We ran r²SCAN on the strontium silver germanide Sr₃Ag₄Ge₂ [C2/m] and found that its Re εr at 633 nm wavelength is -8.6 and its ε″(633 nm) is 18.
We ran r²SCAN on ordered Mg₀.₆Zn₀.₄Te [I4̄m2] (ε_[001] = +0.75%, uniaxial) and found that its lowest zone-centre optic mode frequency (negative when imaginary) is 35.16 cm-1, its mean clamped-ion dielectric constant is 5.973, its directionally averaged long-wavelength refractive index is 2.444 and its Δn (ne − no) is -0.031.
We ran r²SCAN on Cu5Au6Zn [P2/m] and found that its main component Vzz of the EFG tensor at Zn is -0.66 ×10²¹ V/m², its EFG asymmetry (Zn) is 0.27, its Zn quadrupolar coupling constant CQ (absolute value) is 1.94 MHz and its max. NQR freq. (Zn) is 0.573 MHz.
We ran r2SCAN+rVV10 on the rock-salt NaH(100)/β-Lu₂Si₂O₇(110) interface and found that its interfacial work of separation is 0.83 J/m^2, its minimum interfacial distance is 2.22 Å and its interface dipole is -1.21 eV.
We ran r2SCAN + SOC on valence-band holes in yttrium sulfide Y₂S₃ [Pnma] (remark: The undoped crystal's own electrons and holes change the coefficient by 10 μV/K or more up to 10¹⁸ per cm³ at 900 K, and the second set's often at heavier doping and lower temperature too. Those values hang on the gap, and on giving electrons and holes the same relaxation time. r2SCAN usually makes a gap too narrow. HSE06 gives these bands a gap of 1.44 eV) and found that its highest power factor normalised by the relaxation time at 300 K is 5.8 ×10¹⁰ W/(m K² s), its highest power factor normalised by the relaxation time at 600 K is 13 ×10¹⁰ W/(m K² s) and its highest power factor normalised by the relaxation time at 900 K is 18 ×10¹⁰ W/(m K² s).
We ran r2SCAN+rVV10 on Pm-3m ScF3(100) on Pm-3m KZnF3(100) and found that its interfacial work of separation is 0.851 J/m^2, its minimum interfacial distance is 1.88 Å and its interface dipole is 2.33 eV.
We ran r²SCAN on amorphous Co90Hf10 (remark: a learned potential made the glass; some cells are partly ordered) and found that its mass density ρm is 9.92 g/cc.
When SrRhZn4 [Pmma] is calculated with r²SCAN, the N_4d(EF) of Sr in states/(eV·Sr atom) is 0.50, the N_4d(EF) of Rh in states/(eV·Rh atom) is 0.36 and the N_3d(EF) of Zn in states/(eV·Zn atom) is 0.007.
We ran SevenNet-l3i5 (machine-learned potential) on LaNiGa3 [I-4m2] and found that its formation energy is -0.56 eV per atom.
When valence-band holes in zinc phosphide ZnP [Pbca] is calculated with r2SCAN + SOC (remark: The undoped crystal's own electrons and holes change the coefficient by 10 μV/K or more up to 10¹⁸ per cm³ at 900 K, and the second set's often at heavier doping and lower temperature too. Those values hang on the gap, and on giving electrons and holes the same relaxation time. r2SCAN usually makes a gap too narrow. HSE06 gives these bands a gap of 1.41 eV), the Seebeck coefficient at 900 K and a carrier concentration of 1e+18 cm⁻³ is 552 μV K⁻¹, the Seebeck coefficient at 900 K and a carrier concentration of 1e+19 cm⁻³ is 402 μV K⁻¹, the Seebeck coefficient at 900 K and a carrier concentration of 1e+20 cm⁻³ is 212 μV K⁻¹ and the Seebeck coefficient at 900 K and a carrier concentration of 1e+21 cm⁻³ is 78 μV K⁻¹.
When a (110)-oriented AgAlSeS surface [Cc] (outermost layer Ag, subsurface Se, from the bulk band edges) is calculated with r²SCAN, the surface ionisation energy is 5.94 eV.
We ran MACE-MPA-0 (machine-learned potential) on tin incorporated on the aluminum sublattice in YAlGeO₅ [Pbam] (1 of 4 replaced) and found that its ΔE_sub is 4.92 eV.
When a (101̄2)-oriented Zn₂Mn₃Cr₄SbS₈ surface [P31m] is calculated with r²SCAN, the surface formation energy is 0.60 J/m^2.
When the actinium scandium plutonium oxide AcScPuO₆ [P3̄1c] is calculated with r²SCAN, the atomic volume is 15.7 Å3/atom.
When the calcium nickel silver boride CaNi₃AgB [P6/mmm] is calculated with r²SCAN, the ρa(300 K) is 22 uOhm cm and the resistivity ρc at T = 300 K is 6.0 uOhm cm.
When antimony incorporated on the tin sublattice in Al₂Sn(BO₃)₂F₂ [I4₁/amd] (at the allowed chemical potentials that minimize its formation energy) is calculated with r2SCAN with HSE06 band edges (remark: further charges may be stable), the formation energy in the +1 charge state with the Fermi level at the valence band maximum is -1.39 eV, the formation energy in the 0 charge state with the Fermi level at the valence band maximum is 2.04 eV, the formation energy in the -1 charge state with the Fermi level at the valence band maximum is 5.82 eV, the formation energy in the -2 charge state with the Fermi level at the valence band maximum is 10.22 eV and the formation energy in the -3 charge state with the Fermi level at the valence band maximum is 15.11 eV.
When Mg₅P₃I [Pmma] is calculated with HSE06, the calculated band gap Eg is 2.25 eV.
When intermetallic CaSc₃Cu₈ [P3m1] is calculated with r²SCAN, the spectral extent of optical hyperbolicity is 0.00 eV and the mean ε2 over 800–2500 nm (interband only, no Drude term) is 43.
We ran r²SCAN on the gallium aluminum nitride Ga₂AlN₃ [Imm2] (evaluated at temperature T = 600 K) and found that its median free path of the heat carriers is 130 nm, its median heat-carrier speed is 4.6 km/s and its median heat-carrier lifetime is 28 ps.
When Ca2CoPtO6 [P-1] is calculated with r2SCAN+U, the elastic tensor component C24 is 5.1 GPa, the elastic tensor component C25 is 13.2 GPa, the elastic tensor component C26 is -14.4 GPa, the elastic tensor component C34 is -4.6 GPa, the elastic tensor component C35 is 28.5 GPa and the elastic tensor component C36 is 6.5 GPa.
When Ba₄AsPO [Cmcm] is calculated with HSE06, the high-frequency dielectric constant is 7.11, the refractive index n is 2.67, the birefringence Δn is 0.081, the optical reflectivity at photon energies below Eg is 0.206 and the clamped-ion polarisability is 35.8 Å³ per formula unit.
When Mn3Sn2Se2 [R-3m] is calculated with SCAN (remark: doubtful: it relaxed to a cell whose proportions differ from the given one's by over 8%), the D(E) averaged from about 0.2 eV below to about 0.2 eV above EF is 0.409 states/eV per atom, the spin polarization near EF is -41.18 % and the maximum local spin moment is 3.621 μ_B.
When Ba₆Bi₂PN [P2₁/c] is calculated with r2SCAN+rVV10, the hole effective mass perpendicular to the ab plane is 0.69 m₀, the mh* (∥ b) is 0.94 m₀ and the hole effective mass along a is 1.1 m₀.
We ran r2SCAN+U on InGa2MoO6 [C2/c] and found that its formation energy is -2.04 eV per atom.